DFT results

Crystal & Space group & Method & Result \\
\hline
MnPd9Pt2 & P4/mmm & r2SCAN & calculated Eg 0.00 eV \\
LiAg2F4 & Fddd & r2SCAN & ρλ product along the least favorable axis 588 ×10⁻¹⁶ Ω m²; spin polarization P of the electric current -100 % \\
cubic TiW(100) [bcc (100)]/monoclinic TiO(20-1) & - & r2SCAN+rVV10 & separation work 2.61 J m-2; minimum interfacial distance 2.06 Å; contact potential difference Φ(film) − Φ(substrate) 1.14 eV \\
NbV3C2As2 & P3m1 & r2SCAN & ε″ (interband, 3 eV) 11; ε″ (interband, 5 eV) 13 \\